First-principles data

Formula; Symmetry; Method; Remark; Result
BaMnPF; P4/nmm; optPBE-vdW; other calculations of this phase find no net moment; magnetic moment 1.42 μB per formula unit
Na4Zn3S5; Pnma; r²SCAN; -; net magnetic moment 0.00 μB/formula unit